Calculated properties

NaGaSi (space group P63/mmc) by HSE06 => cell volume (6 atoms) 137.5 Å³
NaAgAsCl6 (space group C2) by PBEsol => cell volume 453.8 Å³, number of atoms in the cell 18
CdMg3Zn2Se6 (space group P3m1) by r²SCAN+D4 => cell volume (12 atoms) 303.0 Å³
Sc2AgAl (space group F-43m) by PET-MAD-S 1.6 (machine-learned potential) => cell volume 307.1 Å³, number of atoms in the cell 16
Cd3In (space group Pm-3m) by r²SCAN+rVV10 => cell volume 88.68 Å³, number of formula units Z 1
ScHf4Fe5 (space group P4/mmm) by MS-B86bl => cell volume (Z = 1) 151.4 Å³
AuCu2In (space group P3m1) by PBEsol => cell volume 62.84 Å³, number of formula units Z 1
Mn3OF5 (space group P1) by r²SCAN+U => cell volume 221.4 Å³, number of formula units Z 2, volume per atom 12.30 Å³
Ta2Rh3Pd3 (space group Pmmm) by r2SCAN => cell volume (Z = 1) 118.4 Å³
AlZn3GaSe6 (space group R3m) by LDA => cell volume (hexagonal axes) 723.6 Å³, number of formula units Z 3
IrPt5 (space group C2/m) by r2SCAN => cell volume 181.3 Å³, number of atoms in the cell 12
SrIr5Ge3 (space group P21/m) by r2SCAN => cell volume 1182 Å³, number of formula units Z 8, volume per atom 16.42 Å³
Cs2Cd5SnSe8 (space group Cc) by r²SCAN+rVV10 => cell volume 4093 Å³, number of atoms in the cell 128
Pt8Cu2ZnHg (space group I4/mmm) by HSE06 => cell volume (24 atoms) 356.7 Å³
Nb5MoSb2 (space group P42/nnm) by r2SCAN => cell volume 288.5 Å³, number of atoms in the cell 16
MgTiNi2Bi2 (space group I-42d) by r²SCAN+rVV10 => cell volume 450.0 Å³, number of atoms in the cell 24
ZrW2S5Se (space group Cm) by rVV10 => cell volume 373.0 Å³, number of formula units Z 2
ZrRuFeSi (space group F-43m) by SevenNet-0 (machine-learned potential) => cell volume 228.3 Å³, number of atoms in the cell 16
CdIn7 (space group Fm-3m) by LDA => cell volume (32 atoms) 769.4 Å³, volume per atom 24.04 Å³
In3AlN4 (space group Pm) by MACE-MPA-0 (machine-learned potential) => cell volume 116.7 Å³, number of atoms in the cell 8, volume per atom 14.59 Å³
Sc2PBr2Cl (space group Pmmm) by PET-OMat-S (machine-learned potential) => cell volume (6 atoms) 149.3 Å³
Th3Tl5 (space group Cmcm) by r2SCAN => cell volume 911.7 Å³, number of atoms in the cell 32
NaTl-type LiZn (space group Fd-3m) by PET-OMat-S (machine-learned potential) => cell volume (Z = 8) 233.3 Å³
NbZr2N3 (space group P-3m1) by PBEsol => cell volume (6 atoms) 67.98 Å³